Calculated properties

r2SCAN+D4 gives Lu2S3 [R-3m, No. 166] a net moment per formula unit of 0.00 μB.
r2SCAN+rVV10 predicts that AlCuTe2 [Pna21, No. 33] has a total magnetic moment of 0.00 μB/formula unit.
LDA+U gives MnInF3 [C2/m, No. 12] (remark: not the ground state) a magnetic moment of 5.0 μB per formula unit.
DFT (r2SCAN) predicts that RhAlLi2S4 [C2/c, No. 15] has a total magnetic moment of 0.00 μB per formula unit.
r2SCAN+rVV10 predicts that Fe6ZnInN2 [Fm-3m] (remark: the magnetic order is undecided) has a magnetic moment of 13.48 μB per formula unit.
DFT (r2SCAN) predicts that Mn3CH [C2] has a magnetic moment per formula unit of 0.00 μB.
DFT (r2SCAN) gives InAlO3 [P63/mmc] a total magnetic moment of 0.00 μB per formula unit.
DFT (r2SCAN) gives VMn2S4 [P-1, No. 2] a net moment per formula unit of 0.00 μB.
DFT (r2SCAN) gives PdNi [P4/mmm, No. 123] a total magnetic moment of 1.0 μB per formula unit.
r2SCAN+rVV10 gives IrO(NO3)2 [P41] a net moment of 0.00 μB/formula unit.
hybrid DFT (HSE06) predicts that Li3AgTa2Nb2O12 [Pn-3] has a total magnetic moment of 0.00 μB per formula unit.
DFT (r2SCAN) gives SnIn3Cu2 [P4/nmm, No. 129] a total spin moment of 0.00 μB/formula unit.